Simulation summary

Q: What does r²SCAN give for TmY3Bi8Ta4O28 (P2/m)?
A: The conventional cell volume is 638.0 Å³ and the number of formula units Z is 1.

Task: estimate the LDA result for rhombohedral MoW$_{5}$AlTa (No. 160).
Answer: conventional cell volume (hexagonal axes) 370.5 Å³ and number of atoms in the cell 24

Task: estimate the r2SCAN+U result for monoclinic V$_{2}$Ga$_{4}$O$_{9}$ (No. 12).
Answer: conventional cell volume 645.0 Å³ and number of atoms in the cell 60

Task: estimate the MACE-MPA-0 (machine-learned potential) result for rhombohedral MoLi$_{3}$O$_{3}$H$_{3}$ (No. 146) (remark: doubtful: it relaxed to a cell whose proportions differ from the given one's by over 8%).
Answer: conventional cell volume (hexagonal axes) 337.4 Å³ and number of atoms in the cell 30

Q: What does r2SCAN+rVV10 give for orthorhombic Fe$_{4}$Ba$_{5}$S$_{11}$ (No. 31)?
A: The conventional cell volume is 1027 Å³, the number of atoms in the cell is 40 and the volume per atom is 25.67 Å³.

Task: estimate the r2SCAN+rVV10 result for WRu3 (P63/mmc).
Answer: conventional cell volume 111.5 Å³, number of atoms in the cell 8 and volume per atom 13.94 Å³

Q: What does PET-OMAD-S (machine-learned potential) give for monoclinic Sn$_{2}$AlAgNa$_{4}$ (No. 12)?
A: The conventional cell volume (16 atoms) is 415.8 Å³.

Task: estimate the MACE-MPA-0 (machine-learned potential) result for tetragonal Zn$_{2}$TiSb (No. 119).
Answer: conventional cell volume (8 atoms) 135.8 Å³

Q: What does SevenNet-l3i5 (machine-learned potential) give for tetragonal HfS$_{2}$ (No. 137)?
A: The conventional cell volume is 123.8 Å³ and the number of formula units Z is 2.

Task: estimate the PBE+D3(BJ) result for Hf3ZrSe7Te (Cm).
Answer: conventional cell volume (24 atoms) 597.1 Å³

Q: What does PBE give for tetragonal AgNaO (No. 111)?
A: The conventional cell volume (12 atoms) is 236.1 Å³.

Q: What does r²SCAN give for β-Sn (I41/amd)?
A: The conventional cell volume (4 atoms) is 110.3 Å³.

Q: What does r²SCAN give for triclinic WB$_{6}$ (No. 2)?
A: The conventional cell volume (70 atoms) is 585.9 Å³.

Q: What does r²SCAN give for MnCo4Ge6 (I-42m)?
A: The conventional cell volume (22 atoms) is 317.0 Å³ and the volume per atom is 14.41 Å³.

Task: estimate the vdW-DF3-opt2 result for Pd2AuZn6 (P-62m).
Answer: conventional cell volume 132.8 Å³ and number of formula units Z 1

Q: What does r²SCAN give for hexagonal InAu (No. 194)?
A: The conventional cell volume is 89.36 Å³, the number of formula units Z is 2 and the volume per atom is 22.34 Å³.